{"formula": "Mn3Al2Nb", "sg": "P4/mmm", "case": "on the lattice of HfAl2Mn3", "xc": "DFT-r2SCAN", "nearest-neighbor distance averaged over all atoms [Å]": 2.704, "average distance from the Nb site to its 14 nearest neighbors [Å]": 2.903}
{"formula": "Cr2Mn2NbTa", "sg": "Imm2", "case": "on the lattice of TaNbV2Cr2", "xc": "DFT-r2SCAN", "remark": "doubtful", "nearest-neighbor distance averaged over all atoms [Å]": 2.596, "average distance from the Mn site to its 6 nearest neighbors [Å]": 2.488}
{"formula": "Cu2Cd4S5O", "sg": "C2/m", "case": "on the lattice of Ca4Cu2S5O", "xc": "DFT-PBEsol", "nearest-neighbor distance averaged over all atoms [Å]": 2.308, "average distance from the Cd site to its 7 nearest neighbors [Å]": 2.813}
{"formula": "Sr4SSe3", "sg": "Cmmm", "case": "on the lattice of Ba4SSe3", "xc": "DFT-r2SCAN", "nearest-neighbor distance averaged over all atoms [Å]": 3.278, "average distance from the Sr site to its 6 nearest neighbors [Å]": 3.295}
{"formula": "CoNbGe(0 0 1) surface", "sg": "Pnma", "case": "10.6 Å film", "xc": "DFT-r2SCAN", "nearest-neighbor distance averaged over all atoms [Å]": 2.437, "film thickness measured between the outermost atomic centers [Å]": 9.164, "shortest interatomic distance [Å]": 2.295}
{"formula": "CdZnRh8Mg6", "sg": "Cmmm", "case": "on the lattice of Mg6Pt8ZnCd", "xc": "DFT-r2SCAN", "nearest-neighbor distance averaged over all atoms [Å]": 2.711, "average distance from the Rh site to its 12 nearest neighbors [Å]": 2.813}
{"formula": "Cr2B", "sg": "I4/mcm", "case": "+2% biaxial strain in the (001) plane, other dimensions held", "xc": "DFT-r2SCAN", "nearest-neighbor distance averaged over all atoms [Å]": 2.182, "shortest B–neighbor distance in the first coordination shell [Å]": 2.122, "distance from boron to the furthest atom in its first coordination sphere [Å]": 2.212}
{"formula": "Ga6InP4Sb3", "sg": "Cm", "case": "+1.5% uniaxial strain along [010], other dimensions held", "xc": "DFT-r2SCAN", "nearest-neighbor distance averaged over all atoms [Å]": 2.443, "shortest P–neighbor distance in the first coordination shell [Å]": 2.356, "distance from phosphorus to the furthest atom in its first coordination sphere [Å]": 2.570}
{"formula": "CaS2O5", "sg": "C2/c", "case": "on the lattice of CaSe2O5", "xc": "DFT-PBEsol", "nearest-neighbor distance averaged over all atoms [Å]": 1.631, "average distance from the S site to its 3 nearest neighbors [Å]": 1.580}
{"formula": "CuZnPb4O6", "sg": "C2/m", "case": "on the lattice of Ba4ZnCuO6", "xc": "DFT-r2SCAN", "nearest-neighbor distance averaged over all atoms [Å]": 2.052, "average distance from the Pb site to its 7 nearest neighbors [Å]": 2.777}
{"formula": "CuCsF5", "sg": "C2/m", "case": "on the lattice of CsAgF5", "xc": "DFT-PBEsol", "remark": "doubtful", "nearest-neighbor distance averaged over all atoms [Å]": 2.019}
{"formula": "Ti5Co6Ir", "sg": "Cmmm", "case": "on the lattice of IrCo6Ni5", "xc": "DFT-r2SCAN", "nearest-neighbor distance averaged over all atoms [Å]": 2.456, "average distance from the Ti site to its 12 nearest neighbors [Å]": 2.503}
{"formula": "L12 ZrRh3", "sg": "Pm-3m", "case": "+3.6% biaxial strain in the (111) plane, other dimensions held", "xc": "DFT-r2SCAN", "nearest-neighbor distance averaged over all atoms [Å]": 2.812, "shortest Zr–neighbor distance in the first coordination shell [Å]": 2.812, "distance from zirconium to the furthest atom in its first coordination sphere [Å]": 2.878}
{"formula": "Mg6YLu", "sg": "P4/mmm", "case": "on the lattice of LuYIn6", "xc": "DFT-r2SCAN", "nearest-neighbor distance averaged over all atoms [Å]": 3.231, "average distance from the Mg site to its 12 nearest neighbors [Å]": 3.248}
{"formula": "Mo2GeSi3(1 1 0) surface", "sg": "P4mm", "case": "4.6 Å film", "xc": "DFT-r2SCAN", "nearest-neighbor distance averaged over all atoms [Å]": 2.511, "film thickness measured between the outermost atomic centers [Å]": 2.662, "shortest interatomic distance [Å]": 2.476}
{"formula": "NbAu3Se2Te2", "sg": "Cmm2", "case": "on the lattice of Ag3NbSe2Te2", "xc": "DFT-r2SCAN", "nearest-neighbor distance averaged over all atoms [Å]": 2.603, "average distance from the Au site to its 4 nearest neighbors [Å]": 2.696}
{"formula": "RhCaO6I", "sg": "P312", "case": "on the lattice of BaRhO6I", "xc": "DFT-r2SCAN", "nearest-neighbor distance averaged over all atoms [Å]": 2.027, "average distance from the Ca site to its 6 nearest neighbors [Å]": 2.633}
{"formula": "HfZr3CN3", "sg": "Amm2", "case": "on the lattice of Zr3NbCN3", "xc": "DFT-r2SCAN", "nearest-neighbor distance averaged over all atoms [Å]": 2.266, "average distance from the Hf site to its 6 nearest neighbors [Å]": 2.261}
{"formula": "AlZnIr2", "case": "(110) thin film, about 13 Å thick, with Sc for the outermost Ir", "xc": "DFT-PBEsol", "nearest-neighbor distance averaged over all atoms [Å]": 2.564, "separation of the outermost nuclei along the surface normal [Å]": 11.91, "nearest-neighbor distance between a substituted site and the rest of the film [Å]": 2.687}
{"formula": "GeSi5", "sg": "P2/c", "case": "+3% biaxial strain in the (001) plane, other dimensions held", "xc": "DFT-HSE06", "nearest-neighbor distance averaged over all atoms [Å]": 2.410, "shortest Ge–neighbor distance in the first coordination shell [Å]": 2.444, "distance from germanium to the furthest atom in its first coordination sphere [Å]": 2.449}
{"formula": "AlIn2As2Sb(1 0 0) surface", "sg": "I-4m2", "case": "4.3 Å film", "xc": "DFT-HSE06", "nearest-neighbor distance averaged over all atoms [Å]": 2.541, "film thickness measured between the outermost atomic centers [Å]": 3.914, "shortest interatomic distance [Å]": 2.388}
{"formula": "Al3Ru6TaZr2", "sg": "Cmmm", "case": "on the lattice of Zr2TaRu6In3", "xc": "DFT-r2SCAN", "nearest-neighbor distance averaged over all atoms [Å]": 2.738, "d_avg (Al site to first-shell neighbours) [Å]": 2.905}
{"formula": "Pb2SSe", "case": "2D form, +1.6% biaxial strain in its plane", "xc": "DFT-PBEsol", "nearest-neighbor distance averaged over all atoms [Å]": 2.714, "separation of the outermost nuclei along the surface normal [Å]": 2.762, "shortest S–neighbor distance in the first coordination shell [Å]": 2.658, "distance from sulfur to the furthest atom in its first coordination sphere [Å]": 3.226}
{"formula": "Zr4Si2CN", "sg": "P-3m1", "case": "on the lattice of Ti4Si2CN", "xc": "DFT-r2SCAN", "nearest-neighbor distance averaged over all atoms [Å]": 2.262, "average distance from the Zr site to its 3 nearest neighbors [Å]": 2.149}
{"formula": "CuCo3Ti4", "sg": "Pmmm", "case": "+4.5% shear strain between [100] and [010]", "xc": "DFT-r2SCAN", "remark": "doubtful", "nearest-neighbor distance averaged over all atoms [Å]": 2.554, "shortest Cu–neighbor distance in the first coordination shell [Å]": 2.554, "distance from copper to the furthest atom in its first coordination sphere [Å]": 2.665}
{"formula": "GaLuCaSi", "sg": "Amm2", "case": "on the lattice of CaLaGaSi", "xc": "DFT-r2SCAN", "nearest-neighbor distance averaged over all atoms [Å]": 2.867, "average distance from the Lu site to its 7 nearest neighbors [Å]": 3.165}
{"formula": "barium hexafluoroplumbate (BaPbF6)", "sg": "R-3m", "case": "on the lattice of BaMoF6", "xc": "DFT-r2SCAN", "nearest-neighbor distance averaged over all atoms [Å]": 2.145, "average distance from the Pb site to its 6 nearest neighbors [Å]": 2.059}
{"formula": "ZnSnEu3Te5", "sg": "R3m", "case": "+3% biaxial strain in the (0001) plane, other dimensions held", "xc": "DFT-PBEsol", "nearest-neighbor distance averaged over all atoms [Å]": 3.161, "shortest Zn–neighbor distance in the first coordination shell [Å]": 3.000, "distance from zinc to the furthest atom in its first coordination sphere [Å]": 3.029}
{"formula": "Cd3MgS3Te", "sg": "P3m1", "case": "on the lattice of MgZn3S3Te", "xc": "DFT-r2SCAN", "nearest-neighbor distance averaged over all atoms [Å]": 2.415, "average distance from the Cd site to its 4 nearest neighbors [Å]": 2.484}
{"formula": "CuPt6Co5", "case": "(010) thin film, about 11 Å thick ({110} on the underlying tetragonal axes), with Ni for the outermost Co", "xc": "DFT-PBEsol", "nearest-neighbor distance averaged over all atoms [Å]": 2.570, "separation of the outermost nuclei along the surface normal [Å]": 9.420, "nearest-neighbor distance between a substituted site and the rest of the film [Å]": 2.536}
{"formula": "CuSr6N", "sg": "C2/m", "case": "on the lattice of Sr6AuN", "xc": "DFT-r2SCAN", "nearest-neighbor distance averaged over all atoms [Å]": 2.707, "average distance from the Cu site to its 6 nearest neighbors [Å]": 3.102}
{"formula": "CrInFCl2", "sg": "P4/mmm", "case": "spins up-up-down", "xc": "DFT-PBEsol", "nearest-neighbor distance averaged over all atoms [Å]": 2.436}